Computed values

compound, space group, system, functional, calculated energy gap [eV]
Ni3AgN, Pm-3m, +3% biaxial strain in the (001) plane, PBEsol, 0.00